Computed values

## Th<sub>2</sub>Re<sub>2</sub>Si<sub>2</sub>C (space group C2/m)
HSE06 + SOC results
undoped electrical conductivity over relaxation time along the third principal axis at room temperature: 31 ×10¹⁸ per Ω m s
undoped electrical conductivity over relaxation time along the third principal axis at 600 K: 33 ×10¹⁸ per Ω m s
undoped electrical conductivity over relaxation time along the third principal axis at 900 K: 36 ×10¹⁸ per Ω m s

## SnP<sub>2</sub>Se<sub>3</sub>S<sub>3</sub> (space group R3)
HSE06 + SOC results
undoped electrical conductivity over relaxation time along the a axis at 900 K: 0.0011 ×10¹⁸ per Ω m s
c-axis electrical conductivity per relaxation time σ/τ of the undoped material at 900 K: 0.00021 ×10¹⁸ per Ω m s

## AgZnGaTe<sub>3</sub> (space group Cm)
HSE06 + SOC results
σ/τ (undoped, best-conducting axis, 600 K): 0.0015 ×10¹⁸ per Ω m s
σ/τ (undoped, best-conducting axis, 900 K): 0.052 ×10¹⁸ per Ω m s
undoped electrical conductivity normalised by relaxation time τ (second principal axis, 600 K): 0.00069 ×10¹⁸ per Ω m s
undoped electrical conductivity normalised by relaxation time τ (second principal axis, 900 K): 0.021 ×10¹⁸ per Ω m s
undoped electrical conductivity over relaxation time along the third principal axis at 600 K: 0.00046 ×10¹⁸ per Ω m s
undoped electrical conductivity over relaxation time along the third principal axis at 900 K: 0.012 ×10¹⁸ per Ω m s

## scandium(III) telluride (space group C2/m)
HSE06 + SOC results
σ/τ (undoped, best-conducting axis, 300 K): 0.022 ×10¹⁸ per Ω m s
σ/τ (undoped, best-conducting axis, 600 K): 0.59 ×10¹⁸ per Ω m s
σ/τ (undoped, best-conducting axis, 900 K): 2.2 ×10¹⁸ per Ω m s
undoped electrical conductivity normalised by relaxation time τ (second principal axis, 300 K): 0.022 ×10¹⁸ per Ω m s
undoped electrical conductivity normalised by relaxation time τ (second principal axis, 600 K): 0.58 ×10¹⁸ per Ω m s
undoped electrical conductivity normalised by relaxation time τ (second principal axis, 900 K): 2.2 ×10¹⁸ per Ω m s